crystal, symmetry, theory, reflectance (450 nm) [%], reflectance (550 nm) [%], reflectance (633 nm) [%], reflectance (650 nm) [%]
BaCuAuSn2, "I-4m2, no. 119", r2SCAN meta-GGA, 53, 50, 46, 46
Ba2CaPt9, R-3m, r2SCAN meta-GGA, 52, 56, 60, 60
V6CoAl, Pm-3, r2SCAN meta-GGA, 64, 65, 67, 67
Sr2IrAl, R3m, r2SCAN+rVV10, 50, 41, 42, 41
Ca3Mg2Sn4, "C2/m, no. 12", r2SCAN meta-GGA, 54, 53, 51, 50
NiIr4, "R-3m, no. 166", r2SCAN meta-GGA, 72, 74, 76, 76
Au2AsTe, "Cm, no. 8", r2SCAN+rVV10, 44, 44, 42, 42
Ca2Pd3Sn2, "C2/m, no. 12", r2SCAN meta-GGA, 50, 49, 56, 57
CuMn5S8, "F-43m, no. 216", r2SCAN meta-GGA, 35, 29, 35, 33
Zr3NiAu2Zn3, "P-62m, no. 189", r2SCAN meta-GGA, 52, 57, 59, 59
Y4ScRh5, "P4/mmm, no. 123", r2SCAN meta-GGA, 30, 44, 54, 57
Ca2GeN2, "P4_2/mbc, no. 135", r2SCAN meta-GGA, 23, 20, 19, 19
V2CSe2, "P-3m1, no. 164", r2SCAN+rVV10, 47, 47, 45, 45
Nb4MoSi3, "I4/mcm, no. 140", r2SCAN meta-GGA, 53, 56, 57, 58
Ga3Al5, "Cmmm, no. 65", r2SCAN meta-GGA, 93, 92, 92, 92
ScPdPtCu, I-4m2, r2SCAN meta-GGA, 53, 54, 61, 61
CaLa2BiN, "P4/mmm, no. 123", r2SCAN+rVV10, 30, 17, 16, 22
Na4Zn2SnGe, Amm2, r2SCAN meta-GGA, 57, 54, 50, 49
ScPtIn, "Pnma, no. 62", r2SCAN meta-GGA, 48, 51, 52, 52
Fe2RhPt, "P4/mmm, no. 123", r2SCAN meta-GGA, 68, 68, 65, 66
YIrSi, P21/c, r2SCAN meta-GGA, 46, 48, 51, 51
TaNb2B6, "P6/mmm, no. 191", r2SCAN meta-GGA, 65, 72, 69, 70
B2 ScPt, -, r2SCAN meta-GGA, 12, 56, 64, 64
Sc3CuAu2Zn3, "P-62m, no. 189", r2SCAN meta-GGA, 50, 58, 62, 62